Calculated properties

Calculations on the 99Ru Mössbauer spectrum of CoRuTe4 (No. 14) with r2SCAN yield an isomer shift against Ru metal (Ru) of -0.59 mm/s, a quadrupole coupling (Ru) of -0.37 mm/s, a field gradient Vzz (Ru) of -4.82 ×10²¹ V/m² and a field gradient's asymmetry (Ru) of 0.40.